First-principles data

HISS predicts that MgPtIn (F-43m) has a unit cell volume of 252.6 Å³ and a number of formula units Z of 4.
PBEsol predicts that Hg2Zn3S2Te3 (R3m) has a unit cell volume (hexagonal axes, 30 atoms) of 804.1 Å³.
PBE0 predicts that GaTaO4 (I41md) has a unit cell volume (Z = 4) of 259.9 Å³.
r2SCAN predicts that GeMg2Ru5Si2 (P4/mbm) has a unit cell volume of 289.4 Å³ and a number of formula units Z of 2.
r2SCAN predicts that Ag4S2Te2Ti (C2) has a unit cell volume (Z = 2) of 459.6 Å³.
r²SCAN+rVV10 predicts that LaLi2Te4Y (P2/m) has a unit cell volume of 239.4 Å³, a number of atoms in the cell of 8 and a volume per atom of 29.93 Å³.
PET-OMAD-S (machine-learned potential) gives antiperovskite AlCTi3 a unit cell volume of 70.97 Å³, a number of formula units Z of 1 and a volume per atom of 14.19 Å³.
PBEsol gives Ca3Sc2HfAs6 (C2/m) a unit cell volume of 536.8 Å³ and a number of atoms in the cell of 24.
PET-OMat-S (machine-learned potential) predicts that Fe3Si (Fm-3m) has a unit cell volume (Z = 4) of 173.7 Å³.
PET-MAD-S 1.6 (machine-learned potential) predicts that Ge3SiSn4 (Cm) has a unit cell volume of 457.4 Å³ and a number of atoms in the cell of 16.
B3LYP predicts that B2 CoHf (Pm-3m) has a unit cell volume (2 atoms) of 33.44 Å³.
HSE06 predicts that AuCs2NaO (P4/mmm) has a unit cell volume (5 atoms) of 164.8 Å³ and a volume per atom of 32.96 Å³.
r2SCAN gives Sc3Rh2In3 (P-62m) a unit cell volume (8 atoms) of 158.1 Å³.
PET-OMat-S+D3(BJ) (machine-learned potential) predicts that ε-GaTe has a unit cell volume (8 atoms) of 238.2 Å³.
r2SCAN gives Ga4SSeTe4 (P1) a unit cell volume (10 atoms) of 298.6 Å³ and a volume per atom of 29.86 Å³.
PET-OMat-S (machine-learned potential) gives As2Te5 (Fdd2) a unit cell volume of 2574 Å³ and a number of formula units Z of 8.
r²SCAN+D4 gives AsPSe3 (P21/c) a unit cell volume of 522.4 Å³, a number of formula units Z of 4 and a volume per atom of 26.12 Å³.
PBEsol gives H2CdGeO4 (Pm) a unit cell volume (8 atoms) of 71.43 Å³.
r²SCAN+D3(BJ) gives BrPoRh (C2/m) a unit cell volume of 310.4 Å³, a number of atoms in the cell of 12 and a volume per atom of 25.87 Å³.
r²SCAN+rVV10 predicts that As10In6O23 (Cm) has a unit cell volume (Z = 2) of 1074 Å³ and a volume per atom of 13.77 Å³.
PBE predicts that GeSiTa (I4mm) has a unit cell volume (Z = 2) of 93.68 Å³.
r²SCAN0 gives Bi6Cu3IS10 (Pnma) a unit cell volume of 1930 Å³, a number of formula units Z of 4 and a volume per atom of 24.12 Å³.
MACE-MPA-0 (machine-learned potential) gives AsGa2Sb (Ima2) a unit cell volume (32 atoms) of 917.8 Å³ and a volume per atom of 28.68 Å³.
PET-OMAD-S (machine-learned potential) gives C4Ta2TiV (C2/m) a unit cell volume of 162.4 Å³ and a number of formula units Z of 2.